Computed values

Rb4Sm3PuS8 (R-3m) | r²SCAN+rVV10 | effective mass of electrons 9.20 m₀
K5OBr2Cl (Immm) | r²SCAN+rVV10 | effective mass of electrons 0.44 m₀
NaAgTe (F-43m, #216) | DFT (r2SCAN) | effective mass of electrons 0.11 m₀
Na2AgPO4 (I-42m) | PBEsol+D3(BJ) | effective mass of electrons 0.46 m₀
C6H14N4O8S2 (Cc, #9) | r²SCAN+rVV10 | effective mass of electrons 22.00 m₀
Na2CaUSe4 (P2/m, #10) | r²SCAN+rVV10 | effective mass of electrons 3.00 m₀
sillimanite (Al2SiO5) | DFT (r2SCAN) | effective mass of electrons 0.43 m₀
CsNaPtF6 (P312, #149) | DFT (r2SCAN) | effective mass of electrons 16.00 m₀
C26H24Br2CoN4O8 (P-1, #2) | r²SCAN+rVV10 | effective mass of electrons 8.10 m₀
MgHgZn2Te4 (P3m1, #156) | revTPSS | effective mass of electrons 0.08 m₀
Tl2BiAuCl6 (P1, #1) | r²SCAN+rVV10 | effective mass of electrons 0.64 m₀
Li3SrTcN3 (R-3, #148) | DFT (r2SCAN) | effective mass of electrons 1.80 m₀
ZnSe (zinc selenide) (P42/mnm, #136) | hybrid DFT (HSE06) | effective mass of electrons 0.14 m₀; vs lab value: ZnSe (zincblende, F-43m): electron mass = 0.14 m_e
CdIn4P4S (R3m), +2% biaxial strain in the (0001) plane | PBEsol+D3 | effective mass of electrons 0.04 m₀
LuInS2 (P63/mmc) | hybrid DFT (HSE06) | effective mass of electrons 0.36 m₀
YAuOS (Cmme) | GLLB-SC | effective mass of electrons 2.11 m₀